Formula; Space group; System; Functional; Computed energy band gap [eV]; measured
trigonal Li2Sr5Ca10Si4S18; P3m1; -; r2SCAN+rVV10; 1.1; -
LaAg2IrO6; P21/c; -; r2SCAN meta-GGA; 0.0; -
trigonal CsYSeS; P-3m1; -; HSE06 hybrid DFT; 2.6; -
orthorhombic La4PtSe3; Cmmm; uniaxial strain ∥ [010]: +1%, transverse dimensions constant; vdW-DF; 0.0; -
CaCdPb; P-62m; -; DFT (PBEsol); 0.0; -
orthorhombic CsTlSO4; Cmcm; -; HSE06 hybrid DFT; 4.5; -
Ti4Se5Te3; P3m1; on the lattice of Mo4Se5Te3; HSEsol; 0.0; -
orthorhombic AgIO3; Pca21; -; HSE06 hybrid DFT; 4.1; band gap 3.4 eV (approximate value)
trigonal WMoSeS3; P3m1; -; HSE06 hybrid DFT; 1.1; -
rhombohedral BaGa2B2O7; R32; -; r2SCAN+D3(BJ); 4.6; -
monoclinic Ag2Pb2US6; C2/m; -; HSE06 hybrid DFT; 1.7; -
Zn35FeO36; P3m1; -; HSE06 hybrid DFT; 0.0; -
tetragonal AuHfF6; I4/mmm; -; r2SCAN meta-GGA; 0.5; -
triclinic GaPS2TeSe; P1; -; B3LYP; 2.5; -
cubic Hf3NbH8; Pm-3m; -; r2SCAN meta-GGA; 0.0; -
Cd2Ta2O7; Fd-3m; -; DFT (PBEsol); 2.0; band gap 3.35 eV
monoclinic Li2MnRhO6; C2; -; HSE06 hybrid DFT; 1.4; -
triclinic W4Se5STe2; P1; -; HISS; 1.4; -
tetragonal FeZn3; P4/mmm; -; r2SCAN meta-GGA; 0.0; -
ScAs3Se6; R3m; on the lattice of ScSb3Se6; HSE06+D3(BJ); 0.7; -
orthorhombic HfSnGe2O8; Imm2; -; HISS; 4.6; -
monoclinic MoReS3Se; P2/m; two-dimensional crystal, 1L; HSE06+D3(BJ); 0.0; -
trigonal In5GaAl6O18; P-31m; -; HSE06 hybrid DFT; 4.2; -
RhSF; P3m1; -; HSE06 hybrid DFT; 2.0; -
orthorhombic Li2FeF4; Pmmm; -; r2SCAN+U; 3.3; -
tetragonal Ca2Bi; I4/mmm; -; GW (G0W0 from HSE06); 0.7; -
C12H10Cl3N2Sb; P-1; -; r2SCAN+rVV10; 1.9; -
hexagonal ordered TaTe1.5S0.5; P-6m2; -; HSE06 hybrid DFT; 0.0; -
FeSi2; P4/mmm; -2.4% biaxial strain in the (001) plane; HSE06 hybrid DFT; 0.0; unstrained FeSi2 (Cmce): band gap 0.87 eV (direct, optical absorption)
Ag7SiF12; R-3; -; r2SCAN meta-GGA; 0.0; -
K4PtP2S8; P-1; -; HSE06 hybrid DFT; 3.2; -
tetragonal ScPd6Tl; P4/mmm; -; r2SCAN meta-GGA; 0.0; -